Computed values

With r2SCAN, we obtain for LaNiCu2Al4 (space group R-3m) an unscreened Drude plasma frequency ħω_p of 4.96 eV, a lowest bare plasma energy over all polarisations of 3.02 eV, a lowest-energy plasmon of 14.27 eV, a solar absorptivity of the opaque material of 41 %, a visible light transmittance of a 10 nm film of 25 % and a width of the hyperbolic frequency range of 0.00 eV.
With r2SCAN shifted to the HSE06 gap, we obtain for InAgGeS₃ (space group Cmcm, #63) a theoretical absorption onset relative to the band gap of 0.14 eV, a photon energy hν at the 10 per micron onset of direct absorption of 2.62 eV, an absorption coefficient at 589 nm from direct transitions of 2.5 per μm and a maximum theoretical PV efficiency for a 0.5-micrometer-thick absorber (direct absorption only) of 22.8 %.
Calculations on Al-site In (site 6 of 7) in Al₇P₅As₂ (space group Cm, #8) (1 of 21 replaced) with r2SCAN+D3(BJ) yield a theoretical largest eigenvalue gap in the neighborhood of the Fermi level of 1.796 eV and a theoretical energy gap between occupied and unoccupied states of 1.796 eV.
Calculations on AlCoB (space group Pmmm, #47) with r2SCAN yield a volume of 9.7 Å3/atom.
Calculations on MgCa₂Sr₆Te₉ (space group P3̄m1, #164) with r2SCAN yield a rigidity modulus of 22 GPa and a Young's modulus (Y) of 56 GPa.
With SevenNet-l3i5 (machine-learned potential), we obtain for cubic perovskite STO (under biaxial strain of -1.2% in the (111) plane) a strain-induced change in total energy of 3.706 meV atom⁻¹ and a ⟨σ∥⟩ (tension positive) of -4.091 GPa.
Calculations on WPdBaO₆ (space group P312, #149) with r2SCAN yield a low-frequency dielectric constant of 16.1.
With r2SCAN+rVV10 with HSE06 band edges, we obtain for Al vacancy in AlSb (space group F-43m) (in the growth that favours it most) a ΔHf (EF = E_VBM + Eg/2) of 2.15 eV.
Calculations on electron carriers in BaSi₂P₂ (space group P4₂mc, #105) with HSE06 + SOC yield a S at carrier concentration 1e+18 cm⁻³ and T = 600 K of -651 uV/K, a S at carrier concentration 1e+19 cm⁻³ and T = 600 K of -453 uV/K, a S at carrier concentration 1e+20 cm⁻³ and T = 600 K of -260 uV/K and a S at carrier concentration 1e+21 cm⁻³ and T = 600 K of -86 uV/K.
Calculations on Mn₃Li₂F₈ (space group P1̄, #2) with r2SCAN+U shifted to the HSE06 gap yield a photon energy hν at the 1 per micron onset of direct absorption of 6.16 eV, a theoretical absorption onset relative to the band gap of 1.14 eV, a photon energy hν at the 10 per micron onset of direct absorption of 8.04 eV, an absorption coefficient at 589 nm from direct transitions of 0.00 per μm and a maximum theoretical PV efficiency for a 0.5-micrometer-thick absorber (direct absorption only) of 0.0 %.
Calculations on the interface between Ca₅Sb₃ and GaN(0001) with r2SCAN yield a specific interfacial energy of 1.26 J m⁻².
With r2SCAN, we obtain for OsTaSb (space group F4̄3m, #216) a per-atom electron population of the occupied Sb(5p) states of 3.4 and an antimony 5p band centre (filled states only, valence band top at zero) of -4.06 eV.
With PBEsol, we obtain for ordered Cd₀.₄Zn₀.₆Se (space group I4̄m2, #119) an electron effective mass m* of 0.07 m₀.
With r2SCAN, we obtain for K₃Rh(C₂O₄)₂Cl₂·4H₂O (space group C2/m, #12) a K-projected ⟨ωph⟩ of 114 1/cm, a Rh-projected ⟨ωph⟩ of 235 1/cm, a H-projected ⟨ωph⟩ of 1658 1/cm, a C-projected ⟨ωph⟩ of 949 1/cm, an O-projected ⟨ωph⟩ of 453 1/cm and a Cl-projected ⟨ωph⟩ of 172 1/cm.
Calculations on SiO2 (space group P6222) with SCAN (remark: doubtful: it includes the strain energy of another functional's geometry) yield an energy difference ΔE with respect to the P1 phase of -37.50 meV atom⁻¹.
Calculations on Zn₅La₆Sb (space group Cmmm, #65) with r2SCAN yield a real part of the relative permittivity at 633 nm of -8.0 and an imaginary part of the dielectric function at 633 nm of 21.